| crystal | space group | functional | remark | result |
|---|---|---|---|---|
| Co1 Ni1 Pt2 | Cmmm, no. 65 | PET-OMat-S (machine-learned potential) | not the ground state | cell volume V (Z = 2) 107.0 Å³ |
| Ir2 La2 Ni1 | C2/m, no. 12 | GGA-PBEsol | - | volume of the conventional unit cell (Z = 2) 203.5 Å³ |
| ScInO3 | R-3 | DFT-LDA | - | unit cell volume (hexagonal axes) 353.3 Å³; number of formula units Z 6 |
| CsHSO4 | P21/c | GGA-PBEsol | - | volume of the conventional unit cell (Z = 4) 452.8 Å³ |